Calculated properties

compound  symmetry  functional  result
AlBP2  P-4m2, #115  DFT-PBEsol  unit cell volume (4 atoms) 62.81 Å³
Cd2SSe2Zn  Cm, #8  PET-OMAD-S (machine-learned potential)  unit cell volume 299.1 Å³; number of atoms in the cell 12
scheelite-type IO4Rb  -  DFT-HSE06  unit cell volume (24 atoms) 475.7 Å³
CaNiCrO(PO4)2  Pnma  r2SCAN+U  unit cell volume 663.6 Å³; number of atoms in the cell 56; volume per atom 11.85 Å³